Computed values

Compound  Space group  Theory  Result
CuNi2PtO5  C2/m  r2SCAN+U  unit cell volume 1515 Å³; number of formula units Z 16; volume per atom 10.52 Å³
Co2RhO4  Cm  PBE+U  unit cell volume 305.5 Å³; number of formula units Z 4; volume per atom 10.91 Å³
Cu2HgSiSTe3  Cm  PBEsol  unit cell volume (Z = 2) 399.3 Å³
RbInO2  R-3m  r2SCAN  unit cell volume (hexagonal axes, 12 atoms) 187.0 Å³
BaSrZrSnO6  I4/mmm  r2SCAN  unit cell volume (Z = 4) 566.6 Å³
GaAl2Bi3  Imm2  PBEsol  unit cell volume 382.9 Å³; number of formula units Z 2
Li4HfTi3Rh4Pb4  P-43m  LAK  unit cell volume 272.1 Å³; number of formula units Z 1
CsBaCl3  P4/mbm  LDA  unit cell volume (10 atoms) 363.2 Å³; volume per atom 36.32 Å³
Ga5AlN6  P3m1  PET-MAD-S 1.6 (machine-learned potential)  unit cell volume (12 atoms) 134.6 Å³
NbTiSi4  C2/m  PET-OMAD-S (machine-learned potential)  unit cell volume (12 atoms) 169.8 Å³
TiVW  Imma  r2SCAN  unit cell volume 190.4 Å³; number of atoms in the cell 12
ZnS  P63mc  PET-OMat-S (machine-learned potential)  unit cell volume (32 atoms) 646.5 Å³
Mg2InVO6  Cc  r2SCAN  unit cell volume (Z = 4) 474.6 Å³
LiRhAl2  Fm-3m  optB86b-vdW  unit cell volume (Z = 4) 217.7 Å³
K2AlInTe4  I-42m  LDA  unit cell volume 488.4 Å³; number of formula units Z 2
K3UBr6  P21/c  r2SCAN+U  unit cell volume 751.6 Å³; number of atoms in the cell 20